Simulation summary

ZnSiF6·6H2O (space group R-3) | r²SCAN+rVV10 | ab-plane effective electron mass 0.54 m₀ | electron effective mass along c 0.53 m₀